Simulation summary

Cu2Ge3O8 (C2/m, No. 12) by MACE-MPA-0 (machine-learned potential) (remark: not the ground state) -> volume of the conventional unit cell 280.4 Å³, number of formula units Z 2, volume per atom 10.79 Å³
MgMn2Rh2P4 (P2_1/m, No. 11) by r²SCAN+rVV10 -> unit cell volume 255.8 Å³, number of formula units Z 2, volume per atom 14.21 Å³
Ca2Rh2Fe2As3P (C2) by SevenNet-l3i5 (machine-learned potential) -> unit cell volume 333.3 Å³, number of formula units Z 2, volume per atom 16.66 Å³
Fe4Pt3CuNi (Cm, No. 8) by PET-OMat-S (machine-learned potential) -> volume of the unit cell (18 atoms) 237.5 Å³
Rh2Ga2Ge (P-3m1, No. 164) by DFT (PBEsol) -> unit cell volume (Z = 1) 77.47 Å³
Nb2AuC (Cmcm, No. 63) by PET-OMat-S (machine-learned potential) -> cell volume V 244.6 Å³, number of formula units Z 4
AlMoCl6 (P-31m) by r²SCAN+rVV10 -> unit cell volume (Z = 2) 361.4 Å³, volume per atom 22.59 Å³
Cs2K2BeP2 (R-3m, No. 166) by r²SCAN+rVV10 -> volume of the conventional unit cell (hexagonal axes, Z = 3) 748.4 Å³